crystal, space group, theory, unit cell volume [Å³], number of formula units Z
BaZnSn, "P6_3/mmc, hexagonal", r2SCAN, 190.3, 2